First-principles data

Within r2SCAN+rVV10, tetragonal Rb₂EuMgSb₂ (P4̄m2) is found to have an energy above hull of 19 meV/atom, a cohesive energy of 2.73 eV/atom, a density of 4.30 g/cm³ and a formation energy with spin-orbit coupling of -0.819 eV/atom.

hexagonal SrAlGe (P6̄m2) was studied in r²SCAN, where its interband ε2 (3 eV) equals 9.8 and its interband ε2 (5 eV) equals 6.2.

Within r2SCAN with HSE06 band edges, an O monovacancy (VO) in rhombohedral YBiO₃ (R3c) (remark: further charges may be stable) is found to have a zero phonon line (hole capture at charge 0) of 2.41 eV, a relaxation energy (hole capture at charge 0) of 0.80 eV, a mean phonon energy (hole capture at charge 0) of 39 meV, a lower bound on the Huang Rhys factor (hole capture at charge 0) of 20.3, a classical barrier to nonradiative capture (hole capture at charge 0) of 0.81 eV and an emission peak if radiative (hole capture at charge 0) of 1.61 eV.

Al-site Ti (TiAl) in tetragonal Al₂SiTe (I4̄2d) (growth conditions giving the lowest defect formation energy) was studied in r2SCAN+rVV10 with HSE06 band edges, where its formation energy with Fermi level at valence band top (charge +1) equals 2.12 eV, its formation energy with Fermi level at valence band top (charge 0) equals 2.75 eV and its formation energy with Fermi level at valence band top (charge -1) equals 4.02 eV.

The (110) surface of YbCu4Cd (F-43m) (ending in YbCu2Cd over 2 Cu) was studied in r²SCAN, where its work function equals 3.3 eV.

Within r²SCAN, tetragonal Sc₂Pt₄AlSi₃ (P4̄m2) is found to have an electrons per atom (filled shells, Sc 3d) of 1.8, a band centre from the Fermi level (filled shells, Sc 3d) of -2.24 eV, an electrons per atom (filled shells, Pt 5d) of 9.0, a band centre from the Fermi level (filled shells, Pt 5d) of -4.67 eV, an electrons per atom (filled shells, Al 3p) of 2.3 and a band centre from the Fermi level (filled shells, Al 3p) of -4.34 eV.

Within r²SCAN, tetragonal Co₂Ni₃Cu (P4/mmm) is found to have a width of hyperbolic range of 0.00 eV and a mean interband ε2 from 800 to 2500 nm of 39.

Within DD-RSH-CAM, an interstitial H atom (Hᵢ) in orthorhombic lithium metagermanate (Cmc2₁) is found to have a transition level above valence band (+1/-1) of 6.22 eV and a transition level below conduction band (+1/-1) of 1.88 eV.

Within r²SCAN, the (01-13) surface of LaZr2N3 (P-3m1) is found to have a surface energy of 1.4 J/m².

tetragonal RbCl₂ (I4/mmm) (+1.5% (110) biaxial strain) was studied in HISS (remark: doubtful), where its hole mass (harmonic mean over directions) equals 2.183 m_e.

N-site C (CN) in beta-trigermanium tetranitride (P6₃/m) (Wyckoff site 6h, x = 0.33, y = 0.3, z = 0.25, in equilibrium with the competing phases the compound would decompose into) was studied in r2SCAN with HSE06 band edges, where its formation energy with Fermi level at valence band top (charge 0) equals 2.48 eV and its formation energy with Fermi level at valence band top (charge -1) equals 4.37 eV.

Within r²SCAN, MgAu3Al (Pmmm) is found to have a states at Fermi level with spin-orbit coupling of 0.27 per eV per atom.

Within r2SCAN+rVV10 shifted to the HSE06 gap, tetragonal CsAl(NH₂)₄ (P4/n) is found to have a refractive index at long wavelengths of 1.66, an electronic permittivity of 2.76, a refractive index at 589 nm of 1.68, a birefringence at long wavelengths of 0.023, a birefringence at 589 nm of 0.027 and a Abbe number of 44.

Within r2SCAN + SOC, cubic AuCr₂S₄ (Fd3̄m) is found to have a spin magnetisation of 0.47 T.

Within PBEsol, tetragonal trimanganese dinitride (I4/mmm) is found to have a lattice constant a of 2.796 Å, a lattice constant c of 11.87 Å, a density of 6.903 g/cm³ and a mean distance to the nearest neighbour of 1.897 Å. As measured, it has a = 2.974, c = 12.126 Å (tetragonal).

monoclinic MgPdSi (P2₁/c) was studied in r²SCAN, where its field gradient Vzz (Mg) equals -0.36 ×10²¹ V/m², its field gradient's asymmetry (Mg) equals 0.03, its quadrupole coupling size (Mg) equals 1.75 MHz, its highest NQR line (Mg) equals 0.526 MHz, its field gradient Vzz (Pd) equals 2.18 ×10²¹ V/m² and its field gradient's asymmetry (Pd) equals 0.82.

Within r²SCAN, tetragonal La₂Rh₄GaGe₃ (P4̄m2) is found to have a width of hyperbolic range of 0.00 eV and a mean interband ε2 from 800 to 2500 nm of 40.

orthorhombic Cs₂Li₂HfPo₄ (C222) was studied in r2SCAN+rVV10, where its energy of formation equals -1.0 eV per atom.

Within PET-MAD-S 1.6 (machine-learned potential), orthorhombic BaZn₂AlGe (Imm2) is found to have a lowest optical phonon at the zone centre (negative if imaginary) of 74.46 cm⁻¹.

hexagonal HfCuGe (P6₃/mmc) was studied in r²SCAN, where its unscreened plasma energy of free electrons equals 4.28 eV, its least unscreened plasma energy over polarisations equals 3.58 eV, its lowest plasmon equals 17.29 eV, its sunlight absorbed by an opaque piece equals 47 %, its daylight through a 10 nm film equals 24 % and its width of hyperbolic range equals 0.00 eV.

Within r²SCAN, cubic TiTaFe₂ (Fm3̄m) is found to have an elastic constant (C11) of 310 GPa, an elastic constant (C12) of 99.7 GPa and an elastic constant (C44) of 83.4 GPa.

BiB3O6 (Pca21) was studied in r²SCAN, where its elastic constant (C44) equals 106 GPa, its elastic constant (C55) equals 117 GPa and its elastic constant (C66) equals 90.4 GPa.

orthorhombic BaMnO₂ (Cmcm) (at the lattice parameters of BaCuO₂) was studied in MACE-MPA-0 (machine-learned potential) (remark: without LO-TO splitting), where its top optical phonon equals 534 cm⁻¹.

Within HSE06, orthorhombic LaY₃S₄ (Cmmm) is found to have a calculated band gap of 0.0 eV.

A neutral Se monovacancy (VSe) in orthorhombic Ag₃PSe₄ (Pmn2₁) (2a site (0, 0.81, 0.07), Se-rich conditions) was studied in r²SCAN, where its unrelaxed formation energy equals 1.56 eV and its change of net moment equals 0.0 μB.

H2SO5 (Pbca) was studied in r2SCAN+rVV10, where its energy above hull equals 141 meV/atom, its cohesive energy equals 3.70 eV/atom and its density equals 2.33 g/cm³.

Within r²SCAN, monoclinic SrEu₂Al₂Ge₄ (C2/m) is found to have an electrons per atom (filled shells, Ge 4s) of 1.3, a band centre from the Fermi level (filled shells, Ge 4s) of -8.67 eV, an electrons per atom (filled shells, Ge 4p) of 3.1 and a band centre from the Fermi level (filled shells, Ge 4p) of -2.70 eV.

rhombohedral RbCeTe₂ (R3̄m) was studied in r2SCAN+rVV10, where its rms displacement along one axis at 0 K (Rb) equals 0.054 Å, its rms displacement along one axis at 0 K (Ce) equals 0.039 Å and its rms displacement along one axis at 0 K (Te) equals 0.042 Å.

Within G0W0 with spin-orbit coupling, tetragonal LiAg₇Al₈S₁₆ (I4̄) is found to have a calculated band gap of 3.6 eV.

An interstitial Si atom (Siᵢ) in indium monophosphide (growth conditions giving the lowest defect formation energy) was studied in r2SCAN+rVV10 with HSE06 band edges, where its formation energy with Fermi level at valence band top (charge +2) equals 1.49 eV, its formation energy with Fermi level at valence band top (charge 0) equals 3.88 eV, its formation energy with Fermi level at valence band top (charge -1) equals 5.62 eV and its formation energy with Fermi level at valence band top (charge -2) equals 7.24 eV.

orthorhombic Ir₄Ni₂Pd₃ (Immm) was studied in r²SCAN, where its lattice constant a equals 3.764 Å, its lattice constant b equals 8.002 Å, its lattice constant c equals 8.166 Å, its density equals 16.28 g/cm³ and its mean distance to the nearest neighbour equals 2.616 Å.

trigonal GaIn₃N₃As (P3m1) was studied in HSE06 (remark: doubtful: it includes the strain energy of another functional's geometry), where its energy of formation equals 0.1 eV per atom.